DFT results

When Na$_{2}$SbF$_{6}$ (P4$_{2}$/mnm, tetragonal) is calculated with r²SCAN shifted to the HSE06 gap, the refractive index at 589 nm (E ⊥ c) is 1.21 and the refractive index along the c axis at 589 nm is 1.31. We ran r2SCAN on the Co-Al compound CoAl$_{2}$ (Fd$\bar{3}$m, cubic) and found that its optical dielectric constant (real part, 633 nm) is 1.3 and its imaginary part of the relative permittivity at 633 nm is 19. When Pr2O2Te (I4/mmm) (at 300 K) is calculated with r2SCAN, the ω at 50% κ$_{ph}$ accumulation is 73 cm-1 and the ω at 90% κ$_{ph}$ accumulation is 374 cm-1. When Cr6N (P-31m) (on the lattice of Cr6O) is calculated with r2SCAN, the DOS near E$_{F}$ (about ±0.2 eV) is 1.044 states/eV per atom. We ran r²SCAN with HSE06's shift on amorphous Si$_{20}$As$_{9}$Te$_{71}$ (at.%) (remark: a learned potential made the glass) and found that its refractive index n at λ = 1550 nm is 3.770. We ran r2SCAN on K2Mg2Si2O7 (P-31m) (at 3 GPa) and found that its calculated energy gap is 6.26 eV. When Hf2Pt3 (I4/mmm) is calculated with r2SCAN, the reflectance at 450 nm is 39 %, the reflectance at 550 nm is 36 %, the reflectance at 633 nm is 31 % and the reflectance at 650 nm is 31 %. We ran PBEsol on MgTiP2O8 (No. 12) and found that its heat of formation is -2.65 eV/atom.